First-principles data

With r2SCAN, we obtain for Ba2BiNbO6 (space group R-3) a volume of the unit cell (hexagonal axes) of 473.4 Å³ and a number of formula units Z of 3.

With r2SCAN, we obtain for the strontium zinc uranium oxide Sr2ZnUO6 (space group P21/c) a volume of the conventional unit cell (Z = 2) of 277.0 Å³.

With r2SCAN, we obtain for Ag2HgSnS2Se2 (space group Fmm2) a unit cell volume (32 atoms) of 844.6 Å³.

With PBEsol, we obtain for Ca3CoC4 (space group C2/m) a unit cell volume of 237.8 Å³ and a number of atoms in the cell of 16.

With PET-OMat-S (machine-learned potential), we obtain for the gallium telluride Ga3Te4 (space group C2/m) a conventional cell volume of 430.1 Å³ and a number of formula units Z of 2.

Calculations on TiV2Cu intermetallic (space group F-43m) with vdW-DF-C09 yield a cell volume V (16 atoms) of 212.1 Å³.

With r2SCAN+rVV10, we obtain for the platinum sulfide PtS2 (space group P63mc) a cell volume V (6 atoms) of 116.0 Å³ and a volume per atom of 19.33 Å³.

With PET-OMat-S (machine-learned potential), we obtain for Rb4Mg4Bi3As (space group I4mm) a volume of the unit cell of 851.8 Å³ and a number of atoms in the cell of 24.

With r2SCAN, we obtain for Cu2AuSbSe4 (space group I-42m) a volume of the unit cell (16 atoms) of 383.5 Å³.

With r2SCAN+D4, we obtain for InAl2NP2 (space group Imm2) a volume of the unit cell (Z = 2) of 217.6 Å³.

Calculations on TlNbCGe (space group R3m) with PBE yield a volume of the conventional unit cell (hexagonal axes) of 260.5 Å³, a number of atoms in the cell of 12 and a volume per atom of 21.71 Å³.

With PBEsol, we obtain for TiNbNi2Zn2 intermetallic (space group P-3m1) a conventional cell volume of 79.02 Å³ and a number of formula units Z of 1.

With r2SCAN+U, we obtain for the barium magnesium vanadium fluoride BaMgVF6 (space group P21/c) a cell volume (Z = 4) of 515.2 Å³ and a volume per atom of 14.31 Å³.

Calculations on K15NaZn8Ge8O31(O2) (space group P1) with r2SCAN yield a unit-cell volume (Z = 1) of 976.9 Å³.

With PBE, we obtain for PtFe intermetallic (space group Pm-3m) (remark: not the ground state) a unit-cell volume of 28.54 Å³ and a number of formula units Z of 1.

Calculations on KAuS2 (space group Pmmm) with PBEsol yield a cell volume V (Z = 1) of 103.1 Å³.

With SevenNet-0 (machine-learned potential), we obtain for NiW2 intermetallic (space group Fm-3m) a unit cell volume (Z = 4) of 190.0 Å³.

With r2SCAN, we obtain for the sodium zinc gallium fluoride NaZnGaF6 (space group P-31c) a unit-cell volume (Z = 2) of 224.8 Å³ and a volume per atom of 12.49 Å³.

Calculations on NbSb2O3 (space group P4/mmm) with PBE yield a cell volume (Z = 1) of 95.96 Å³.

Calculations on Y3HfCu2 intermetallic (space group P4/mmm) with PET-OMat-S (machine-learned potential) yield a cell volume of 136.4 Å³ and a number of formula units Z of 1.

With OFR2, we obtain for LiFeZr2O6 (space group R3) a cell volume (hexagonal axes, 30 atoms) of 341.0 Å³ and a volume per atom of 11.37 Å³.

With r2SCAN+D3(BJ), we obtain for the indium gallium aluminum oxide InGaAl2O6 (space group R3) a unit cell volume (hexagonal axes) of 290.4 Å³, a number of formula units Z of 3 and a volume per atom of 9.679 Å³.

With r2SCAN+D4, we obtain for the lanthanum nitride La3N2 (space group P-3m1) a unit cell volume (5 atoms) of 115.4 Å³.

With PBEsol, we obtain for 3C-SiC a unit cell volume (Z = 4) of 82.83 Å³ and a volume per atom of 10.35 Å³.

With r2SCAN, we obtain for BaCaPBr (space group R3m) a volume of the conventional unit cell (hexagonal axes) of 386.2 Å³ and a number of formula units Z of 3.

Calculations on Cu2NiSnSe4 (space group I-4) with PET-OMat-S (machine-learned potential) yield a volume of the conventional unit cell of 362.2 Å³ and a number of formula units Z of 2.

With r2SCAN, we obtain for the lithium strontium tantalum oxide LiSr3TaO6 (space group R-3c) a cell volume V (hexagonal axes) of 931.3 Å³ and a number of formula units Z of 6.

Calculations on Ga2SbP (space group P-4m2) with PBE yield a conventional cell volume of 100.6 Å³ and a number of formula units Z of 1.

Calculations on the lutetium chloride LuCl3 (space group R-3c) with r2SCAN+rVV10 yield a unit-cell volume (hexagonal axes) of 626.9 Å³, a number of atoms in the cell of 24 and a volume per atom of 26.12 Å³.

With HSE06+D3, we obtain for Sn3GeS8 (space group P-3m1) a conventional cell volume of 252.4 Å³, a number of formula units Z of 1 and a volume per atom of 21.03 Å³.

With MACE-MPA-0 (machine-learned potential), we obtain for Hf2NiSi3 (space group Fmmm) a volume of the unit cell (48 atoms) of 749.9 Å³.

Calculations on TlBa2TeO6 (space group I4/m) with r2SCAN yield a unit-cell volume (20 atoms) of 314.8 Å³.